Calculated properties

formula & space group & theory & result \\
\hline
Cs2NaInH6 & Fm-3m & PET-MAD-S 1.6 (machine-learned potential) & conventional cell volume 699.1 Å³; number of formula units Z 4 \\
K2LiLuCl6 (potassium lithium lutetium chloride) & R-3m, rhombohedral & r2SCAN & conventional cell volume (hexagonal axes) 1594 Å³; number of atoms in the cell 60 \\
LaAuSb2 (lanthanum gold antimonide) & P4/nmm, tetragonal & AM05 & conventional cell volume (Z = 2) 202.2 Å³ \\
InNbO3 (indium niobium oxide) & R3m, rhombohedral & r2SCAN & conventional cell volume (hexagonal axes) 205.8 Å³; number of atoms in the cell 15; volume per atom 13.72 Å³ \\
AgCuO2 & C2/m & PBE & conventional cell volume 104.1 Å³; number of formula units Z 2 \\
Ni3PdO4 & Cmmm & r2SCAN & conventional cell volume (16 atoms) 154.4 Å³ \\
RbBaHgAs & F-43m & PBEsol & conventional cell volume 519.3 Å³; number of formula units Z 4 \\
Hf8C4N & R-3m & r2SCAN & conventional cell volume (hexagonal axes, 39 atoms) 584.6 Å³ \\
CdSnSTe & R3m, rhombohedral & MACE-MPA-0 (machine-learned potential) & conventional cell volume (hexagonal axes, Z = 3) 325.3 Å³; volume per atom 27.11 Å³ \\
PbSi11 (lead silicide) & P3m1, trigonal & PBEsol & conventional cell volume 255.3 Å³; number of formula units Z 1 \\
Na2UO4 & Pbca & r2SCAN & conventional cell volume (28 atoms) 401.8 Å³; volume per atom 14.35 Å³ \\
intermetallic Au4CuSn4 & I-42m, tetragonal & HSEsol & conventional cell volume 383.1 Å³; number of atoms in the cell 18 \\
Cd2GeON2 & Cc & r2SCAN & conventional cell volume (Z = 4) 340.1 Å³; volume per atom 14.17 Å³ \\
α-Bi2O2(SeO3) & Aem2, orthorhombic & BLYP & conventional cell volume (Z = 8) 1158 Å³ \\
Y4TiRh5 & P4/mmm & r2SCAN & conventional cell volume 188.6 Å³; number of atoms in the cell 10 \\
Ti3ZrO8 (titanium zirconium oxide) & Cmmm, orthorhombic & r2SCAN & conventional cell volume 232.4 Å³; number of formula units Z 2 \\
DyFe2Al2B (dysprosium iron aluminum boride) & P4/mmm, tetragonal & r2SCAN & conventional cell volume (Z = 1) 87.54 Å³ \\
NbRu4Zn2Ge & P4/mmm & r2SCAN & conventional cell volume 111.2 Å³; number of atoms in the cell 8 \\
Zr8Co2N & C2/m & SevenNet-0 (machine-learned potential) & conventional cell volume (Z = 2) 416.8 Å³; volume per atom 18.95 Å³ \\
Cu2Be3S4 (copper beryllium sulfide) & P-43m, cubic & PBE & conventional cell volume 136.5 Å³; number of formula units Z 1 \\
intermetallic Mg2VPt3 & P4/mmm, tetragonal & r2SCAN & conventional cell volume (Z = 1) 90.96 Å³ \\
YSc2GaN4 (yttrium scandium gallium nitride) & Pmmm, orthorhombic & HSE06 & conventional cell volume (8 atoms) 93.41 Å³; volume per atom 11.68 Å³ \\
Ti2MnFeIr2Al2 & P-4m2, tetragonal & LDA & conventional cell volume (8 atoms) 102.2 Å³ \\
Hf4ZnSnO2 & P-6m2 & vdW-DF3-opt2 & conventional cell volume (8 atoms) 126.7 Å³ \\